DFT results

compound  space group  functional  remark  net moment per formula unit [μB]
rhombohedral PuBaF₆  No. 166  r2SCAN+U  -  4.0
tetragonal FeMnW₄B₄  No. 83  GGA-PBEsol  other calculations of this phase find no net moment  3.62
rhombohedral ZnFe₃C  No. 166  r²SCAN  -  0.00
PdIrO4  P2/m  r²SCAN  -  0.00